First-principles data

HSE06+SOC run on BaCaMgTe3 (space group Cmcm), holes finished: Seebeck coefficient at room temperature and a carrier concentration of 1e+18 cm⁻³ = 428 μV/K, Seebeck coefficient at room temperature and a carrier concentration of 1e+19 cm⁻³ = 241 μV/K, Seebeck coefficient at room temperature and a carrier concentration of 1e+20 cm⁻³ = 111 μV/K, Seebeck coefficient at room temperature and a carrier concentration of 1e+21 cm⁻³ = 36 μV/K
HSE06+SOC run on MgRuSn₄ (space group I4/mcm), hole transport finished: Seebeck coefficient at room temperature and a carrier concentration of 1e+18 cm⁻³ = 6 μV/K, Seebeck coefficient at room temperature and a carrier concentration of 1e+19 cm⁻³ = 7 μV/K, Seebeck coefficient at room temperature and a carrier concentration of 1e+20 cm⁻³ = 9 μV/K, Seebeck coefficient at room temperature and a carrier concentration of 1e+21 cm⁻³ = 3 μV/K
r2SCAN+SOC run on AgSc(SeO₄)₂ (space group C2/m), hole transport (remark: The holes are so heavy that they may hop rather than move in bands, which the calculation assumes) finished: Seebeck coefficient at room temperature and a carrier concentration of 1e+18 cm⁻³ = 727 μV/K, Seebeck coefficient at room temperature and a carrier concentration of 1e+19 cm⁻³ = 529 μV/K, Seebeck coefficient at room temperature and a carrier concentration of 1e+20 cm⁻³ = 332 μV/K, Seebeck coefficient at room temperature and a carrier concentration of 1e+21 cm⁻³ = 146 μV/K
HSE06+SOC run on Pb6Se5 (space group C2/m), holes finished: Seebeck coefficient at room temperature and a carrier concentration of 1e+18 cm⁻³ = -15 μV/K, Seebeck coefficient at room temperature and a carrier concentration of 1e+19 cm⁻³ = -14 μV/K, Seebeck coefficient at room temperature and a carrier concentration of 1e+20 cm⁻³ = -1 μV/K, Seebeck coefficient at room temperature and a carrier concentration of 1e+21 cm⁻³ = 25 μV/K
r2SCAN+SOC run on Ca4SiN4 (space group P21/c), holes (remark: The holes are so heavy that they may hop rather than move in bands, which the calculation assumes) finished: Seebeck coefficient at room temperature and a carrier concentration of 1e+18 cm⁻³ = 688 μV/K, Seebeck coefficient at room temperature and a carrier concentration of 1e+19 cm⁻³ = 490 μV/K, Seebeck coefficient at room temperature and a carrier concentration of 1e+20 cm⁻³ = 295 μV/K, Seebeck coefficient at room temperature and a carrier concentration of 1e+21 cm⁻³ = 112 μV/K
HSE06+SOC run on Na₃RuH₇ (space group P4₂/mnm), electrons in the conduction band finished: Seebeck coefficient at room temperature and a carrier concentration of 1e+18 cm⁻³ = -555 μV/K, Seebeck coefficient at room temperature and a carrier concentration of 1e+19 cm⁻³ = -358 μV/K, Seebeck coefficient at room temperature and a carrier concentration of 1e+20 cm⁻³ = -168 μV/K, Seebeck coefficient at room temperature and a carrier concentration of 1e+21 cm⁻³ = -34 μV/K
HSE06+SOC run on K₂AgNbS₄ (space group Fddd), electrons in the conduction band finished: Seebeck coefficient at room temperature and a carrier concentration of 1e+18 cm⁻³ = -690 μV/K, Seebeck coefficient at room temperature and a carrier concentration of 1e+19 cm⁻³ = -492 μV/K, Seebeck coefficient at room temperature and a carrier concentration of 1e+20 cm⁻³ = -296 μV/K, Seebeck coefficient at room temperature and a carrier concentration of 1e+21 cm⁻³ = -110 μV/K
HSE06+SOC run on Mg₂Mo₃O₈ (space group P6₃mc), hole transport (remark: The holes are so heavy that they may hop rather than move in bands, which the calculation assumes) finished: Seebeck coefficient at room temperature and a carrier concentration of 1e+18 cm⁻³ = 850 μV/K, Seebeck coefficient at room temperature and a carrier concentration of 1e+19 cm⁻³ = 652 μV/K, Seebeck coefficient at room temperature and a carrier concentration of 1e+20 cm⁻³ = 453 μV/K, Seebeck coefficient at room temperature and a carrier concentration of 1e+21 cm⁻³ = 252 μV/K
HSE06+SOC run on CaY₂F₈ (space group Fmm2), electrons in the conduction band finished: Seebeck coefficient at room temperature and a carrier concentration of 1e+18 cm⁻³ = -430 μV/K, Seebeck coefficient at room temperature and a carrier concentration of 1e+19 cm⁻³ = -238 μV/K, Seebeck coefficient at room temperature and a carrier concentration of 1e+20 cm⁻³ = -82 μV/K
r2SCAN+SOC run on LiMoS₂ (space group P1̄), electrons in the conduction band (remark: The undoped crystal's own electrons and holes change the coefficient by 10 μV/K or more up to 10¹⁸ per cm³ at 900 K, and the second set's often at heavier doping and lower temperature too. Those values hang on the gap, and on giving electrons and holes the same relaxation time. r2SCAN usually makes a gap too narrow. HSE06 gives these bands a gap of 1.59 eV) finished: Seebeck coefficient at room temperature and a carrier concentration of 1e+18 cm⁻³ = -638 μV/K, Seebeck coefficient at room temperature and a carrier concentration of 1e+19 cm⁻³ = -441 μV/K, Seebeck coefficient at room temperature and a carrier concentration of 1e+20 cm⁻³ = -248 μV/K, Seebeck coefficient at room temperature and a carrier concentration of 1e+21 cm⁻³ = -90 μV/K
r2SCAN+SOC run on cubic double perovskite Sr₂MgTeO₆, hole transport finished: Seebeck coefficient at room temperature and a carrier concentration of 1e+18 cm⁻³ = 720 μV/K, Seebeck coefficient at room temperature and a carrier concentration of 1e+19 cm⁻³ = 522 μV/K, Seebeck coefficient at room temperature and a carrier concentration of 1e+20 cm⁻³ = 326 μV/K, Seebeck coefficient at room temperature and a carrier concentration of 1e+21 cm⁻³ = 148 μV/K
HSE06+SOC run on Sc₆WO₁₂ (space group R3̄), hole transport finished: Seebeck coefficient at room temperature and a carrier concentration of 1e+18 cm⁻³ = 617 μV/K, Seebeck coefficient at room temperature and a carrier concentration of 1e+19 cm⁻³ = 421 μV/K, Seebeck coefficient at room temperature and a carrier concentration of 1e+20 cm⁻³ = 246 μV/K, Seebeck coefficient at room temperature and a carrier concentration of 1e+21 cm⁻³ = 125 μV/K
r2SCAN+SOC run on BaSrAuN (space group Cmcm), hole transport (remark: The undoped crystal's own electrons and holes change the coefficient by 10 μV/K or more up to 10¹⁹ per cm³ at 300 K, up to 10²⁰ at 600 K and up to 10²¹ at 900 K, and the second set's often at heavier doping and lower temperature too. Those values, of which some even have their sign reversed, hang on the gap, and on giving electrons and holes the same relaxation time. r2SCAN usually makes a gap too narrow) finished: Seebeck coefficient at room temperature and a carrier concentration of 1e+18 cm⁻³ = 175 μV/K, Seebeck coefficient at room temperature and a carrier concentration of 1e+19 cm⁻³ = 332 μV/K, Seebeck coefficient at room temperature and a carrier concentration of 1e+20 cm⁻³ = 156 μV/K, Seebeck coefficient at room temperature and a carrier concentration of 1e+21 cm⁻³ = 33 μV/K
r2SCAN+SOC run on CuGa₂AsSe₂ (space group I4̄m2), electrons in the conduction band (remark: The undoped crystal's own electrons and holes change the coefficient by 10 μV/K or more up to 10¹⁸ per cm³ at 600 K and up to 10¹⁹ at 900 K, and the second set's often at heavier doping and lower temperature too. Those values hang on the gap, and on giving electrons and holes the same relaxation time. r2SCAN usually makes a gap too narrow. HSE06 gives these bands a gap of 0.82 eV) finished: Seebeck coefficient at room temperature and a carrier concentration of 1e+18 cm⁻³ = -137 μV/K, Seebeck coefficient at room temperature and a carrier concentration of 1e+19 cm⁻³ = -52 μV/K
r2SCAN+SOC run on ZrSiTe (space group P4/nmm), electrons (remark: The undoped crystal's own electrons and holes change the coefficient by 10 μV/K or more up to 10²¹ per cm³ at 300 K, up to 10²¹ at 600 K and up to 10²¹ at 900 K, and the second set's often at heavier doping and lower temperature too. Those values hang on the overlap, and on giving electrons and holes the same relaxation time. r2SCAN can close a real gap. HSE06 gives these bands no gap) finished: Seebeck coefficient at room temperature and a carrier concentration of 1e+20 cm⁻³ = -4 μV/K, Seebeck coefficient at room temperature and a carrier concentration of 1e+21 cm⁻³ = -1 μV/K
HSE06+SOC run on CaMg₃(CO₃)₄ (space group R32), electrons in the conduction band finished: Seebeck coefficient at room temperature and a carrier concentration of 1e+18 cm⁻³ = -594 μV/K, Seebeck coefficient at room temperature and a carrier concentration of 1e+19 cm⁻³ = -396 μV/K, Seebeck coefficient at room temperature and a carrier concentration of 1e+20 cm⁻³ = -206 μV/K, Seebeck coefficient at room temperature and a carrier concentration of 1e+21 cm⁻³ = -63 μV/K